DFT results

r²SCAN run on Zr2TiO6 (P2/c, monoclinic) finished: magnetic moment = 0.00 μB per formula unit
GGA-PBEsol run on CoPdAu2Ni3 (Imm2) (remark: another spin order may be lower) finished: magnetic moment = 3.66 μB per formula unit
r²SCAN run on Cu2Ga2Te3Se (C2, monoclinic) finished: magnetic moment = 0.00 μB per formula unit
HSE run on Al4P2Se3 (Cc, monoclinic) finished: magnetic moment = 0.00 μB per formula unit
GGA-PBE run on Li2PtAl (F-43m, cubic) finished: magnetic moment = 0.00 μB per formula unit
r²SCAN run on CoRh2Zn (Fm-3m, cubic) finished: magnetic moment = 3.85 μB per formula unit
r²SCAN run on Yb2AlTaO6 (P21/c) finished: magnetic moment = 0.00 μB per formula unit
r²SCAN run on GaCl3 (R-3c, rhombohedral) finished: magnetic moment = 0.00 μB per formula unit
r2SCAN+rVV10 run on CaZrS3 (R-3) finished: magnetic moment = 0.00 μB per formula unit
HSE06+D3 run on HfSn3S8 (P6_3mc, hexagonal) finished: magnetic moment = 0.00 μB per formula unit
optB88-vdW run on CoPt3Al2 (P4mm, tetragonal) (remark: doubtful; another spin order may be lower) finished: magnetic moment = 0.59 μB per formula unit
r²SCAN run on Fe6BC (Pmc2_1, orthorhombic) finished: magnetic moment = 14.13 μB per formula unit
r²SCAN run on natisite-type Li2TiGeO5 finished: magnetic moment = 0.00 μB per formula unit
r²SCAN run on MnNi3 (R-3m, rhombohedral) finished: magnetic moment = 5.53 μB per formula unit
DFT-LDA run on VCl2 (C2/m, monoclinic) finished: magnetic moment = 0.00 μB per formula unit
GGA-PBEsol run on CaCu5-type LaCo5 (P6/mmm, hexagonal) finished: magnetic moment = 6.75 μB per formula unit
r²SCAN run on BeHfN2 (P3m1, trigonal) finished: magnetic moment = 0.00 μB per formula unit
HSEsol run on Co2NiIn (P4/mmm) (remark: another spin order may be lower) finished: magnetic moment = 4.15 μB per formula unit
r2SCAN+rVV10 run on Pb2GeS4 (P2_1, monoclinic) finished: magnetic moment = 0.00 μB per formula unit
r2SCAN+U run on Yb2CuGe4O12 (P-1, triclinic) (remark: the magnetic order is undecided) finished: magnetic moment = 3.00 μB per formula unit
r²SCAN run on NbSi2N4 (P-6m2) finished: magnetic moment = 0.00 μB per formula unit
r2SCAN+rVV10 run on Cs2NaPd3IrTe6 (R-3m, rhombohedral) finished: magnetic moment = 0.00 μB per formula unit
HSE run on Tb2SnTe (I4_1/amd, tetragonal) (remark: 4f moments left out) finished: magnetic moment = 0.00 μB per formula unit
r²SCAN run on Mn2NiAl2B2 (Cmmm, orthorhombic) finished: magnetic moment = 0.00 μB per formula unit